[r²SCAN+rVV10 with HSE06 band edges] CaAl2Te4 (space group P4/nbm), substitutional Tm on the Ca site (Tm(Ca)), Δμ at the growth limit of lowest defect ΔHf (remark: further charges may be stable): formation energy in the +1 charge state with the Fermi level at the valence band maximum = -0.47 eV, formation energy in the 0 charge state with the Fermi level at the valence band maximum = 1.48 eV
[r²SCAN with HSE06 band edges] monoclinic Ga2O3, interstitial F atom (F(i)), Δμ at the growth limit of lowest defect ΔHf: formation energy in the +3 charge state with the Fermi level at the valence band maximum = 0.14 eV, formation energy in the +2 charge state with the Fermi level at the valence band maximum = 0.41 eV, formation energy in the +1 charge state with the Fermi level at the valence band maximum = 1.38 eV, formation energy in the 0 charge state with the Fermi level at the valence band maximum = 3.44 eV, formation energy in the -1 charge state with the Fermi level at the valence band maximum = 4.97 eV